Simulation summary

* Mg5PbSe6 (C2/m, monoclinic): MACE-MPA-0 (machine-learned potential) Voigt–Reuss–Hill shear modulus 34.22 GPa, modulus of elasticity (Hill average) 85.79 GPa, Poisson's ratio (Hill) 0.253, aggregate compressional wave velocity VP 4.581 km/s, aggregate shear-wave velocity VS 2.633 km/s, elastic-constant Debye temperature TD 308.4 K
* Nb3W5 (P-4m2, tetragonal): PET-MAD-S 1.6 (machine-learned potential) Voigt–Reuss–Hill shear modulus 97.82 GPa, modulus of elasticity (Hill average) 253.2 GPa, elastic modulus C11 381.7 GPa, elastic modulus C12 120.2 GPa, elastic modulus C13 116.0 GPa, elastic modulus C33 380.5 GPa